Simulation summary

Within DFT-r2SCAN, La2GeNbN5 (space group Cmc21) is found to have an electron m* (∥ a) of 0.31 m_0, a conduction-band effective mass along c of 0.72 m_0 and a me* along b of 1.1 m_0.
orthorhombic InO₂H (space group Pnnm) was studied in DFT-r2SCAN, where its me* along b equals 0.26 m_0, its electron m* (∥ a) equals 0.26 m_0 and its conduction-band effective mass along c equals 0.27 m_0.